DFT results

| formula | symmetry | method | remark | result | lab value |
|---|---|---|---|---|---|
| MnHg$_{2}$Rb$_{3}$Cl$_{9}$ | P$\bar{3}$m1 | r2SCAN+U+rVV10 | - | energy above hull 31 meV/atom; density 4.13 g/cm³; formation energy with spin-orbit coupling -1.547 eV/atom | - |
| SbSeS$_{5}$ | P1 | r2SCAN+rVV10 | - | energy above hull 106 meV/atom; cohesive energy 2.99 eV/atom; density 3.03 g/cm³; formation energy with spin-orbit coupling -0.005 eV/atom | - |
| AlH$_{2}$P$_{3}$O$_{10}$ | P2$_{1}$/c | r²SCAN | - | energy above hull 0.0 meV/atom; cohesive energy 5.22 eV/atom; density 2.65 g/cm³ | - |
| C19H13ClO2 | P21 | r2SCAN+rVV10 | - | energy above hull 237 meV/atom; cohesive energy 5.32 eV/atom; density 1.51 g/cm³ | - |
| BaHfAs$_{2}$O$_{8}$ | P$\bar{3}$ | r²SCAN | - | energy above hull 14 meV/atom; cohesive energy 5.47 eV/atom; density 5.30 g/cm³; formation energy with spin-orbit coupling -2.399 eV/atom | - |
| AlSrSiN$_{3}$ | P2$_{1}$ | r²SCAN | - | energy above hull 6 meV/atom; cohesive energy 5.54 eV/atom; density 4.18 g/cm³ | AlSrSiN3 (orthorhombic, Cmc21): density = 4.145 g/cm³ (calculated from X-ray cell) |
| CdRb$_{2}$Cs$_{2}$P$_{2}$ | R$\bar{3}$m | r2SCAN+rVV10 | - | energy above hull 10 meV/atom; cohesive energy 2.11 eV/atom; density 3.47 g/cm³ | - |
| TcTl$_{2}$BrCl$_{6}$ | P1 | r2SCAN+rVV10 | - | energy above hull 118 meV/atom; cohesive energy 3.07 eV/atom; density 4.41 g/cm³; formation energy with spin-orbit coupling -0.962 eV/atom | - |
| Mo$_{2}$ZnBaO$_{8}$ | P$\bar{3}$m1 | r²SCAN | - | energy above hull 33 meV/atom; cohesive energy 5.46 eV/atom; density 4.29 g/cm³ | - |
| IrRbSe$_{2}$ | P$\bar{3}$m1 | r2SCAN+rVV10 | - | energy above hull 0.0 meV/atom; cohesive energy 4.19 eV/atom; density 7.53 g/cm³; formation energy with spin-orbit coupling -0.734 eV/atom | - |
| CrCaF$_{6}$ | R$\bar{3}$ | r2SCAN+U | - | energy above hull 0.0 meV/atom; density 2.99 g/cm³ | - |
| Cs2CeAu2Se4 | C2/m | r2SCAN+rVV10 | - | energy above hull 59 meV/atom; cohesive energy 3.88 eV/atom; density 6.94 g/cm³; formation energy with spin-orbit coupling -1.169 eV/atom | - |
| C$_{14}$H$_{15}$BrO$_{4}$S | P$\bar{1}$ | r2SCAN+rVV10 | - | energy above hull 220 meV/atom; cohesive energy 4.78 eV/atom; density 1.71 g/cm³ | - |
| Na2PuTe3 | C2/m | r2SCAN+rVV10 | - | energy above hull 32 meV/atom; cohesive energy 3.41 eV/atom; density 5.87 g/cm³; formation energy with spin-orbit coupling -1.169 eV/atom | - |
| C$_{8}$H$_{8}$N$_{2}$S$_{2}$ | P2$_{1}$/c | r2SCAN+rVV10 | - | energy above hull 162 meV/atom; cohesive energy 4.85 eV/atom; density 1.54 g/cm³ | - |
| CrZn$_{2}$Tl$_{3}$F$_{9}$ | C2/m | r2SCAN+U | - | energy above hull 27 meV/atom; density 7.42 g/cm³; formation energy with spin-orbit coupling -2.336 eV/atom | - |
| InTmPbBr$_{6}$ | P$\bar{3}$1c | r2SCAN+rVV10 | 4f levels left out | energy above hull 35 meV/atom; density 4.96 g/cm³; formation energy with spin-orbit coupling -1.399 eV/atom | - |
| Tl$_{2}$SeBr$_{6}$ | P2$_{1}$/c | r2SCAN+rVV10 | - | energy above hull 0.0 meV/atom; cohesive energy 2.37 eV/atom; density 5.87 g/cm³; formation energy with spin-orbit coupling -0.512 eV/atom | - |
| SrNiNpS3 | Cmcm | r²SCAN | - | energy above hull 21 meV/atom; cohesive energy 5.08 eV/atom; density 6.21 g/cm³; formation energy with spin-orbit coupling -1.784 eV/atom | - |
| ScCuCaTe$_{2}$Se | Cmcm | r²SCAN | - | energy above hull 53 meV/atom; cohesive energy 4.20 eV/atom; density 5.42 g/cm³; formation energy with spin-orbit coupling -1.348 eV/atom | - |
| CuCaAs$_{2}$O$_{7}$ | P2$_{1}$/c | r2SCAN+U | - | energy above hull 8 meV/atom; density 4.30 g/cm³ | - |
| ZrURa$_{2}$O$_{6}$ | Fm$\bar{3}$m | r2SCAN+U | - | energy above hull 4 meV/atom; density 8.74 g/cm³ | - |
| ordered Mg$_{0.5}$Zn$_{0.5}$O | Pna2$_{1}$ | r²SCAN | - | energy above hull 52 meV/atom; cohesive energy 4.47 eV/atom; density 4.28 g/cm³ | - |
| Rb4CeSc3Te8 | R-3m | r2SCAN+rVV10 | - | energy above hull 18 meV/atom; cohesive energy 4.03 eV/atom; density 4.83 g/cm³ | - |
| Ca$_{2}$Rb$_{3}$Br$_{7}$ | I4/mmm | r2SCAN+rVV10 | - | energy above hull 35 meV/atom; cohesive energy 3.59 eV/atom; density 3.36 g/cm³ | - |
| Ca$_{2}$N$_{2}$S | C2/c | r²SCAN | - | energy above hull 39 meV/atom; cohesive energy 4.67 eV/atom; density 2.68 g/cm³ | - |
| CuK$_{5}$O$_{2}$S | P4/mmm | r2SCAN+rVV10 | - | energy above hull 4 meV/atom; cohesive energy 3.18 eV/atom; density 2.30 g/cm³ | - |
| PuTlSiS$_{4}$ | P$\bar{1}$ | r2SCAN+rVV10 | One compound that might be among its lowest competing phases, Pu4Si3S12 (structure by analogy, space group R3c, with 38 atoms in its primitive cell), went uncalculated, so the energy above the hull may be too low | energy above hull 0.0 meV/atom | - |
| phenakite-type ZnLiAsO$_{4}$ | - | r²SCAN | - | energy above hull 0.0 meV/atom; cohesive energy 4.24 eV/atom; density 3.94 g/cm³ | - |
| EuGeP$_{2}$O$_{8}$ | C2/m | r²SCAN | - | energy above hull 17 meV/atom; cohesive energy 5.48 eV/atom; density 4.70 g/cm³ | - |
| PdAgF$_{3}$ | P2$_{1}$/m | r²SCAN | - | energy above hull 7 meV/atom; cohesive energy 3.24 eV/atom; density 6.39 g/cm³ | - |
| TlZnSbCl₆ | P312 | r2SCAN+rVV10 | - | energy above hull 61 meV/atom; cohesive energy 2.82 eV/atom; density 3.83 g/cm³; formation energy with spin-orbit coupling -1.158 eV/atom | - |